At the r²SCAN level, YRh₄Ga₂Al in R3̄m (remark: metallic, and in good metals electrons carry most of the heat) shows a bulk over shear modulus of 2.59, a longitudinal sound speed of 5.06 km/s, a transverse sound speed of 2.55 km/s, a mean sound speed of 2.86 km/s, a Debye temperature of 345 K and a minimum lattice thermal conductivity of 0.93 W/(m K).
According to r²SCAN, CuRhS₂ in P2₁/m has a bulk over shear modulus of 3.73, a longitudinal sound speed of 5.19 km/s, a transverse sound speed of 2.31 km/s, a mean sound speed of 2.60 km/s, a Debye temperature of 295 K and a minimum lattice thermal conductivity of 0.79 W/(m K).
According to r²SCAN, TiMo₄Cr in C2/m (remark: metallic, and in good metals electrons carry most of the heat) has a bulk over shear modulus of 2.18, a longitudinal sound speed of 6.11 km/s, a transverse sound speed of 3.26 km/s, a mean sound speed of 3.64 km/s, a Debye temperature of 440 K and a minimum lattice thermal conductivity of 1.2 W/(m K).
At the r2SCAN+rVV10 level, V₂MoTe₆ in C2/m (remark: metallic, and in good metals electrons carry most of the heat) shows a bulk over shear modulus of 1.48, a longitudinal sound speed of 2.96 km/s, a transverse sound speed of 1.77 km/s, a mean sound speed of 1.95 km/s, a Debye temperature of 197 K and a minimum lattice thermal conductivity of 0.41 W/(m K).
According to r²SCAN, Zr₃Ni₃As₄ in I4̄3d has a bulk over shear modulus of 1.99, a longitudinal sound speed of 5.68 km/s, a transverse sound speed of 3.12 km/s, a mean sound speed of 3.47 km/s, a Debye temperature of 410 K and a minimum lattice thermal conductivity of 1.0 W/(m K).
At the r²SCAN level, Rh2PdIn4 in I4/mmm (remark: metallic, and in good metals electrons carry most of the heat) shows a bulk over shear modulus of 2.87, a longitudinal sound speed of 4.45 km/s, a transverse sound speed of 2.17 km/s, a mean sound speed of 2.44 km/s, a Debye temperature of 273 K and a minimum lattice thermal conductivity of 0.69 W/(m K).
At the r²SCAN level, Hf₂TiRh₉ in P4/mmm (remark: metallic, and in good metals electrons carry most of the heat) shows a bulk over shear modulus of 1.91, a longitudinal sound speed of 5.74 km/s, a transverse sound speed of 3.19 km/s, a mean sound speed of 3.55 km/s, a Debye temperature of 432 K and a minimum lattice thermal conductivity of 1.1 W/(m K).
At the r²SCAN level, YAg₃Sc₂S₆ in C2/m shows a bulk over shear modulus of 2.26, a longitudinal sound speed of 4.00 km/s, a transverse sound speed of 2.11 km/s, a mean sound speed of 2.36 km/s, a Debye temperature of 252 K and a minimum lattice thermal conductivity of 0.59 W/(m K).
According to r²SCAN, Pt₂CuSn₄ in R3̄m (remark: metallic, and in good metals electrons carry most of the heat) has a bulk over shear modulus of 3.06, a longitudinal sound speed of 3.78 km/s, a transverse sound speed of 1.80 km/s, a mean sound speed of 2.03 km/s, a Debye temperature of 219 K and a minimum lattice thermal conductivity of 0.54 W/(m K).
At the r2SCAN+rVV10 level, MgSiS3 in P21/m shows a bulk over shear modulus of 1.54, a longitudinal sound speed of 4.69 km/s, a transverse sound speed of 2.76 km/s, a mean sound speed of 3.06 km/s, a Debye temperature of 328 K and a minimum lattice thermal conductivity of 0.74 W/(m K).
According to r2SCAN+rVV10, La₈P₃SeS₄ in R3̄m (remark: metallic, and in good metals electrons carry most of the heat) has a bulk over shear modulus of 1.78, a longitudinal sound speed of 5.08 km/s, a transverse sound speed of 2.88 km/s, a mean sound speed of 3.21 km/s, a Debye temperature of 320 K and a minimum lattice thermal conductivity of 0.68 W/(m K).
At the r²SCAN level, V₁₀Ge₃Si₃ in Fmm2 (remark: metallic, and in good metals electrons carry most of the heat) shows a bulk over shear modulus of 1.27, a longitudinal sound speed of 7.12 km/s, a transverse sound speed of 4.42 km/s, a mean sound speed of 4.87 km/s, a Debye temperature of 611 K and a minimum lattice thermal conductivity of 1.6 W/(m K).
According to r²SCAN, Ba₃Mg₂Zn in P4/mmm (remark: metallic, and in good metals electrons carry most of the heat) has a bulk over shear modulus of 1.48, a longitudinal sound speed of 3.05 km/s, a transverse sound speed of 1.82 km/s, a mean sound speed of 2.02 km/s, a Debye temperature of 177 K and a minimum lattice thermal conductivity of 0.32 W/(m K).
At the r2SCAN+rVV10 level, C₇H₁₁Cl₄N₂Sb in C2/c shows a bulk over shear modulus of 3.50, a longitudinal sound speed of 3.13 km/s, a transverse sound speed of 1.42 km/s, a mean sound speed of 1.60 km/s, a Debye temperature of 207 K and a minimum lattice thermal conductivity of 0.63 W/(m K).
At the r²SCAN level, HgIn in R3̄m (remark: metallic, and in good metals electrons carry most of the heat) shows a bulk over shear modulus of 4.99, a longitudinal sound speed of 2.08 km/s, a transverse sound speed of 0.83 km/s, a mean sound speed of 0.94 km/s, a Debye temperature of 94 K and a minimum lattice thermal conductivity of 0.24 W/(m K).
According to r²SCAN, Pt2MnAl in P4/mmm (remark: metallic, and in good metals electrons carry most of the heat) has a bulk over shear modulus of 2.17, a longitudinal sound speed of 4.74 km/s, a transverse sound speed of 2.53 km/s, a mean sound speed of 2.83 km/s, a Debye temperature of 345 K and a minimum lattice thermal conductivity of 0.92 W/(m K).
At the r²SCAN level, Ta₃Mo in Pmma (remark: metallic, and in good metals electrons carry most of the heat) shows a bulk over shear modulus of 3.05, a longitudinal sound speed of 4.54 km/s, a transverse sound speed of 2.17 km/s, a mean sound speed of 2.44 km/s, a Debye temperature of 280 K and a minimum lattice thermal conductivity of 0.74 W/(m K).
According to r2SCAN+rVV10, Sn₂TeS in Pmc2₁ has a bulk over shear modulus of 1.56, a longitudinal sound speed of 3.08 km/s, a transverse sound speed of 1.81 km/s, a mean sound speed of 2.01 km/s, a Debye temperature of 195 K and a minimum lattice thermal conductivity of 0.40 W/(m K).
According to r²SCAN, HfZr2Ni9 in P4/mmm (remark: metallic, and in good metals electrons carry most of the heat) has a bulk over shear modulus of 2.39, a longitudinal sound speed of 5.54 km/s, a transverse sound speed of 2.87 km/s, a mean sound speed of 3.21 km/s, a Debye temperature of 409 K and a minimum lattice thermal conductivity of 1.1 W/(m K).
At the r²SCAN level, DyNi₁₂B₆ in R3̄m (remark: metallic, and in good metals electrons carry most of the heat) shows a bulk over shear modulus of 2.04, a longitudinal sound speed of 6.56 km/s, a transverse sound speed of 3.58 km/s, a mean sound speed of 3.99 km/s, a Debye temperature of 554 K and a minimum lattice thermal conductivity of 1.7 W/(m K).
At the r2SCAN+U level, CaZnMn₃Si₅O₁₅ in P1̄ shows a bulk over shear modulus of 2.07, a longitudinal sound speed of 6.99 km/s, a transverse sound speed of 3.79 km/s, a mean sound speed of 4.23 km/s, a Debye temperature of 555 K and a minimum lattice thermal conductivity of 1.6 W/(m K).
At the r²SCAN level, FePdPtCu in I4̄m2 (remark: metallic, and in good metals electrons carry most of the heat) shows a bulk over shear modulus of 2.66, a longitudinal sound speed of 4.83 km/s, a transverse sound speed of 2.42 km/s, a mean sound speed of 2.71 km/s, a Debye temperature of 338 K and a minimum lattice thermal conductivity of 0.94 W/(m K).
At the r²SCAN level, Ca5Zn2Sb in I4/mcm (remark: metallic, and in good metals electrons carry most of the heat) shows a bulk over shear modulus of 2.17, a longitudinal sound speed of 4.09 km/s, a transverse sound speed of 2.18 km/s, a mean sound speed of 2.44 km/s, a Debye temperature of 235 K and a minimum lattice thermal conductivity of 0.49 W/(m K).
According to r2SCAN+rVV10, AsSe2 in C2 has a bulk over shear modulus of 2.03, a longitudinal sound speed of 2.56 km/s, a transverse sound speed of 1.39 km/s, a mean sound speed of 1.56 km/s, a Debye temperature of 155 K and a minimum lattice thermal conductivity of 0.33 W/(m K).
At the r²SCAN level, V₂MnFe in P4/mmm (remark: metallic, and in good metals electrons carry most of the heat) shows a bulk over shear modulus of 1.14, a longitudinal sound speed of 6.00 km/s, a transverse sound speed of 3.81 km/s, a mean sound speed of 4.19 km/s, a Debye temperature of 528 K and a minimum lattice thermal conductivity of 1.4 W/(m K).
According to r²SCAN, FeAsP in P2₁/c has a bulk over shear modulus of 1.15, a longitudinal sound speed of 7.45 km/s, a transverse sound speed of 4.73 km/s, a mean sound speed of 5.20 km/s, a Debye temperature of 646 K and a minimum lattice thermal conductivity of 1.6 W/(m K).
According to r²SCAN, Ta₅W₄ in I4/mmm (remark: metallic, and in good metals electrons carry most of the heat) has a bulk over shear modulus of 3.35, a longitudinal sound speed of 4.39 km/s, a transverse sound speed of 2.03 km/s, a mean sound speed of 2.28 km/s, a Debye temperature of 264 K and a minimum lattice thermal conductivity of 0.71 W/(m K).
According to r²SCAN, Ce(CO₃)₂ in I4̄2d has a bulk over shear modulus of 2.92, a longitudinal sound speed of 6.12 km/s, a transverse sound speed of 2.97 km/s, a mean sound speed of 3.34 km/s, a Debye temperature of 439 K and a minimum lattice thermal conductivity of 1.3 W/(m K).
According to r2SCAN+U, YCo4Au3O12 in Im-3 has a bulk over shear modulus of 1.73, a longitudinal sound speed of 6.70 km/s, a transverse sound speed of 3.82 km/s, a mean sound speed of 4.25 km/s, a Debye temperature of 591 K and a minimum lattice thermal conductivity of 1.7 W/(m K).
According to r2SCAN+rVV10, Ba2MgPd2Al in Ibam (remark: metallic, and in good metals electrons carry most of the heat) has a bulk over shear modulus of 1.95, a longitudinal sound speed of 2.53 km/s, a transverse sound speed of 1.40 km/s, a mean sound speed of 1.56 km/s, a Debye temperature of 153 K and a minimum lattice thermal conductivity of 0.32 W/(m K).
At the r²SCAN level, IrSbS in Pca21 shows a bulk over shear modulus of 1.57, a longitudinal sound speed of 5.26 km/s, a transverse sound speed of 3.09 km/s, a mean sound speed of 3.42 km/s, a Debye temperature of 384 K and a minimum lattice thermal conductivity of 0.90 W/(m K).
At the r²SCAN level, Mo₃MnAl₂C₂ in P3m1 (remark: metallic, and in good metals electrons carry most of the heat) shows a bulk over shear modulus of 1.55, a longitudinal sound speed of 7.00 km/s, a transverse sound speed of 4.12 km/s, a mean sound speed of 4.56 km/s, a Debye temperature of 582 K and a minimum lattice thermal conductivity of 1.6 W/(m K).